Calculated properties

Mg8CoSn2 [C2/m]
functional: DFT-r2SCAN
average atomic basin volume of magnesium from Bader analysis: 8.4 Å3
average atomic basin volume of cobalt from Bader analysis: 59.0 Å3
average atomic basin volume of tin from Bader analysis: 54.1 Å3

BaAg6Si2 [P4/mmm]
functional: DFT-r2SCAN
average atomic basin volume of barium from Bader analysis: 24.6 Å3
average atomic basin volume of silver from Bader analysis: 19.0 Å3
average atomic basin volume of silicon from Bader analysis: 20.0 Å3

Cu₅O(PO₄)₃ [P2₁/m]
functional: DFT-r2SCAN
average atomic basin volume of copper from Bader analysis: 10.2 Å3
average atomic basin volume of phosphorus from Bader analysis: 2.8 Å3
average atomic basin volume of oxygen from Bader analysis: 13.8 Å3

HfZrSi₄ [Amm2]
functional: DFT-r2SCAN
average atomic basin volume of hafnium from Bader analysis: 13.5 Å3
average atomic basin volume of zirconium from Bader analysis: 13.7 Å3
average atomic basin volume of silicon from Bader analysis: 17.9 Å3

Sr₅CaAl₂O₈F₂ [Fmm2]
functional: DFT-r2SCAN
average atomic basin volume of strontium from Bader analysis: 15.8 Å3
average atomic basin volume of calcium from Bader analysis: 11.6 Å3
average atomic basin volume of aluminum from Bader analysis: 3.5 Å3
average atomic basin volume of oxygen from Bader analysis: 15.6 Å3
average atomic basin volume of fluorine from Bader analysis: 12.7 Å3

Sc₃Ru₃GaGe₂ [P-62m]
functional: DFT-r2SCAN
average atomic basin volume of scandium from Bader analysis: 10.2 Å3
average atomic basin volume of ruthenium from Bader analysis: 20.5 Å3
average atomic basin volume of gallium from Bader analysis: 12.8 Å3
average atomic basin volume of germanium from Bader analysis: 19.9 Å3

C₂₀H₂₀CoN₂O₈ [P-1]
functional: r2SCAN+rVV10
average atomic basin volume of nitrogen from Bader analysis: 13.1 Å3
average atomic basin volume of hydrogen from Bader analysis: 5.0 Å3
average atomic basin volume of cobalt from Bader analysis: 9.2 Å3
average atomic basin volume of carbon from Bader analysis: 9.3 Å3
average atomic basin volume of oxygen from Bader analysis: 15.1 Å3

La₂CrNi₃As₄ [P-4m2]
functional: DFT-r2SCAN
average atomic basin volume of lanthanum from Bader analysis: 20.8 Å3
average atomic basin volume of chromium from Bader analysis: 13.1 Å3
average atomic basin volume of nickel from Bader analysis: 13.6 Å3
average atomic basin volume of arsenic from Bader analysis: 20.5 Å3